First-principles data

Sb0.2Te0.62Se0.18 glass
functional: r²SCAN+rVV10
remark: a learned potential made the glass
dens.: 5.638 g/cm^3
Young's modulus (Y): 19.732 GPa
average CN: 2.477
mean nearest-neighbour bond distance: 2.804 Å
E_form: 0.017 eV per atom

Ge(TeO3)2 (space group P21/c), (010) surface, ending in O over O, TeO and Ge, from the bulk band edges
functional: HSE06 hybrid DFT
surface electron affinity: 3.64 eV

Sr3Si2As4 (space group C2/c), Sr vacancy, site 4e at 0 0.06 0.25, in the growth that favours it most
functional: r²SCAN+rVV10 with HSE06 band edges
remark: further charges may be stable
formation energy (EF = Eg/2): 1.95 eV

Rb2Er2TeS6 (space group C2/m, #12)
functional: r²SCAN+rVV10
me*: 2.70 m0

YRhGe (space group Pnma, #62)
functional: r2SCAN meta-GGA
bulk modulus: 127 GPa

kalicinite (KHCO3)
functional: r²SCAN+rVV10
elastic stiffness constant C46: -3.0 GPa

RhCu3Al6 (space group P3m1, #156)
functional: r2SCAN meta-GGA
near-Fermi-level density of states (DOS, window half-width ≈ 0.2 eV): 0.163 states/eV per atom

LaIrSiC (space group P4/nmm, #129)
functional: DFT-LDA
near-Fermi-level density of states (DOS, window half-width ≈ 0.2 eV): 0.187 states/eV per atom

LiHgTiNbO6 (space group Pc, #7)
functional: HSE06 hybrid DFT
ΔHf: -2.26 eV per atom

Cu2Co3Mn3O16 (space group Cm, #8)
functional: r²SCAN+U
DOS effective mass md* of the conduction band: 8.5 m0
conduction band effective density of states Nc at room temperature: 6.2e+20 per cm³
separation between the lowest conduction band and the next one of the same spin: 0.01 eV
separation between the spin-up and spin-down conduction band minima: 0.17 eV
effective mass of a hole (m*h): 9.6 m0
valence-band density-of-states effective mass: 6.4 m0

Ra2CaReO6 (space group Fm-3m, #225)
functional: r2SCAN meta-GGA
abs(m_spin) on Re (SOC): 0.44 Bohr magnetons
total spin magnetic moment with spin-orbit coupling: 0.96 μB per formula unit

Rh4CuZn5 (space group P4/mmm, #123)
functional: r2SCAN meta-GGA
worst-axis resistivity scaling figure of merit ρ0 × λ: 18.4 ×10⁻¹⁶ Ω m²

BaMgAs2 (space group P-6m2, #187)
functional: DFT-LDA
average volume per atom: 26.7 Å³/atom

Er2Si2O7 (space group C2/m)
functional: r2SCAN meta-GGA
bulk modulus: 157 GPa

zincblende SiC, silicon-site sodium (NaSi)
functional: HSE06 hybrid DFT
remark: further charges may be stable
free-to-bound emission linewidth at room temperature (hole capture in charge state -1): 0.40 eV

beta-SeO2 (space group Pmc21), (110) surface, ending in O over SeO
functional: r²SCAN+rVV10
outward relaxation of surface O atoms relative to the slab center: 0.40 Å